Computed values

formula; symmetry; theory; remark; result
CoPdNi2; #123; r2SCAN-L; doubtful: the cell isn't fully relaxed; total spin moment 3.64 μB per formula unit
EuOs2P2; #139; r²SCAN; -; magnetic moment 6.83 μB/formula unit
MnCoPt2Ni2; P2/m; r²SCAN; another spin order may be lower; total spin moment 8.04 μB per formula unit
NaCaCu2O4; #38; rev-vdW-DF2; -; magnetic moment 0.00 μB/formula unit